## Mg₁₂InSn₃ (P4/mmm)
DFT-r2SCAN results
σ_abs/V for a small spherical nanoparticle in water at λ = 400–700 nm: 7.8 μm²/μm³
σ_abs/V for a small spherical nanoparticle in water at λ = 700–1350 nm: 3.8 μm²/μm³

## Sc₃MgO (Pmmm)
DFT-r2SCAN results
σ_abs/V for a small spherical nanoparticle in water at λ = 400–700 nm: 26 μm²/μm³
σ_abs/V for a small spherical nanoparticle in water at λ = 700–1350 nm: 6.0 μm²/μm³

## Cu₄AuZn₅ (P4/mmm)
DFT-r2SCAN results
σ_abs/V for a small spherical nanoparticle in water at λ = 400–700 nm: 24 μm²/μm³
σ_abs/V for a small spherical nanoparticle in water at λ = 700–1350 nm: 0.65 μm²/μm³

## Sc₆Ge₂P₃Se (C2/m)
DFT-r2SCAN results
σ_abs/V for a small spherical nanoparticle in water at λ = 400–700 nm: 14 μm²/μm³
σ_abs/V for a small spherical nanoparticle in water at λ = 700–1350 nm: 8.1 μm²/μm³

## Ca₂MgCu₂ (Immm)
DFT-r2SCAN results
σ_abs/V for a small spherical nanoparticle in water at λ = 400–700 nm: 38 μm²/μm³
σ_abs/V for a small spherical nanoparticle in water at λ = 700–1350 nm: 3.9 μm²/μm³

## CaCu5 (P6/mmm)
DFT-r2SCAN results
σ_abs/V for a small spherical nanoparticle in water at λ = 400–700 nm: 26 μm²/μm³
σ_abs/V for a small spherical nanoparticle in water at λ = 700–1350 nm: 3.1 μm²/μm³

## BaCaIr2N2 (P-4m2)
DFT-r2SCAN results
σ_abs/V for a small spherical nanoparticle in water at λ = 400–700 nm: 26 μm²/μm³
σ_abs/V for a small spherical nanoparticle in water at λ = 700–1350 nm: 5.5 μm²/μm³

## ZrHg₃ (Pm3̄m)
DFT-r2SCAN results
σ_abs/V for a small spherical nanoparticle in water at λ = 400–700 nm: 15 μm²/μm³
σ_abs/V for a small spherical nanoparticle in water at λ = 700–1350 nm: 5.0 μm²/μm³

## ScZr₂Cu (P4mm)
DFT-r2SCAN results
σ_abs/V for a small spherical nanoparticle in water at λ = 400–700 nm: 17 μm²/μm³
σ_abs/V for a small spherical nanoparticle in water at λ = 700–1350 nm: 4.5 μm²/μm³

## Ti₃Zn (I4/mmm)
DFT-r2SCAN results
σ_abs/V for a small spherical nanoparticle in water at λ = 400–700 nm: 13 μm²/μm³
σ_abs/V for a small spherical nanoparticle in water at λ = 700–1350 nm: 4.3 μm²/μm³

## ZnIn₂Bi (P4/mmm)
r2SCAN+rVV10 results
σ_abs/V for a small spherical nanoparticle in water at λ = 400–700 nm: 4.2 μm²/μm³
σ_abs/V for a small spherical nanoparticle in water at λ = 700–1350 nm: 1.1 μm²/μm³

## Sr₂Ir₂InSi (P4mm)
DFT-r2SCAN results
σ_abs/V for a small spherical nanoparticle in water at λ = 400–700 nm: 20 μm²/μm³
σ_abs/V for a small spherical nanoparticle in water at λ = 700–1350 nm: 4.7 μm²/μm³

## LaIrIn₄ (Pmma)
DFT-r2SCAN results
σ_abs/V for a small spherical nanoparticle in water at λ = 400–700 nm: 13 μm²/μm³
σ_abs/V for a small spherical nanoparticle in water at λ = 700–1350 nm: 2.9 μm²/μm³

## E-phase TiNiSi
DFT-r2SCAN results
σ_abs/V for a small spherical nanoparticle in water at λ = 400–700 nm: 14 μm²/μm³
σ_abs/V for a small spherical nanoparticle in water at λ = 700–1350 nm: 4.1 μm²/μm³

## La₂NiPt₃Sb₄ (P4̄m2)
DFT-r2SCAN results
σ_abs/V for a small spherical nanoparticle in water at λ = 400–700 nm: 17 μm²/μm³
σ_abs/V for a small spherical nanoparticle in water at λ = 700–1350 nm: 6.8 μm²/μm³

## Pd₆AgZn₅ (Immm)
DFT-r2SCAN results
σ_abs/V for a small spherical nanoparticle in water at λ = 400–700 nm: 23 μm²/μm³
σ_abs/V for a small spherical nanoparticle in water at λ = 700–1350 nm: 5.2 μm²/μm³

## Sc₄PdAl₁₂ (Im3̄m)
DFT-r2SCAN results
σ_abs/V for a small spherical nanoparticle in water at λ = 400–700 nm: 13 μm²/μm³
σ_abs/V for a small spherical nanoparticle in water at λ = 700–1350 nm: 4.2 μm²/μm³

## TiPd₁₄Sn (P4/mmm)
DFT-r2SCAN results
σ_abs/V for a small spherical nanoparticle in water at λ = 400–700 nm: 14 μm²/μm³
σ_abs/V for a small spherical nanoparticle in water at λ = 700–1350 nm: 3.3 μm²/μm³

## SrCa₃Pd (Pmn2₁)
r2SCAN+rVV10 results
σ_abs/V for a small spherical nanoparticle in water at λ = 400–700 nm: 70 μm²/μm³
σ_abs/V for a small spherical nanoparticle in water at λ = 700–1350 nm: 5.3 μm²/μm³

## Rh₃Zn₂Ga (P3̄m1)
DFT-r2SCAN results
σ_abs/V for a small spherical nanoparticle in water at λ = 400–700 nm: 18 μm²/μm³
σ_abs/V for a small spherical nanoparticle in water at λ = 700–1350 nm: 8.2 μm²/μm³

## CaRh₆Ge₃Sb (P6̄m2)
DFT-r2SCAN results
σ_abs/V for a small spherical nanoparticle in water at λ = 400–700 nm: 16 μm²/μm³
σ_abs/V for a small spherical nanoparticle in water at λ = 700–1350 nm: 4.5 μm²/μm³

## CuInTiS4 (Imma)
DFT-r2SCAN results
σ_abs/V for a small spherical nanoparticle in water at λ = 400–700 nm: 13 μm²/μm³
σ_abs/V for a small spherical nanoparticle in water at λ = 700–1350 nm: 5.6 μm²/μm³

## Mg₄Pt₂Zn (R3̄m)
DFT-r2SCAN results
σ_abs/V for a small spherical nanoparticle in water at λ = 400–700 nm: 19 μm²/μm³
σ_abs/V for a small spherical nanoparticle in water at λ = 700–1350 nm: 2.9 μm²/μm³

## HfZrCS (P3̄m1)
DFT-r2SCAN results
σ_abs/V for a small spherical nanoparticle in water at λ = 400–700 nm: 22 μm²/μm³
σ_abs/V for a small spherical nanoparticle in water at λ = 700–1350 nm: 5.4 μm²/μm³